Computed values

* BaCdBiBr (space group P4/nmm): vdW-DF-C09 cell volume V (Z = 2) 246.8 Å³
* Hf₂FeCuO₆ (space group P2₁/c): r²SCAN+U cell volume V (Z = 8) 978.4 Å³, volume per atom 12.23 Å³
* Y2ScNi2Bi5 (space group P21/m): r²SCAN+rVV10 cell volume V (20 atoms) 512.4 Å³
* Hg2Mg3SSe4 (space group R3m): PET-MAD-S 1.6 (machine-learned potential) cell volume V (hexagonal axes, 30 atoms) 810.0 Å³